According to r²SCAN+rVV10, Ge2SiO6 (P2/m) has a unit cell volume of 174.1 Å³ and a number of formula units Z of 2.
At the DFT (r2SCAN) level, BiCu16Hg8Si7Te31I (Cm) shows a unit cell volume of 3654 Å³, a number of atoms in the cell of 128 and a volume per atom of 28.55 Å³.
According to PET-OMAD-S (machine-learned potential), tetragonal Zr2InZn (P4/mmm, No. 123) has a volume of the unit cell of 77.88 Å³ and a number of formula units Z of 1.
At the HSE06+D3 level, triclinic CdAl2PoTe3 (P1, No. 1) shows a volume of the unit cell of 219.2 Å³ and a number of atoms in the cell of 7.
At the DFT (r2SCAN) level, monoclinic InGa5P2As4 (Pm, No. 6) shows a unit-cell volume (Z = 1) of 273.3 Å³.
According to PET-OMat-S (machine-learned potential), orthorhombic Ag2CdSnSe3Te (Amm2, No. 38) has a conventional cell volume of 977.1 Å³ and a number of atoms in the cell of 32.
At the DFT (r2SCAN) level, orthorhombic PdPtB (Fdd2, No. 43) shows a unit cell volume (Z = 16) of 610.1 Å³.
According to DFT (r2SCAN), tetragonal MgNbFe2P2 (P4/nmm, No. 129) has a unit cell volume (Z = 2) of 166.7 Å³.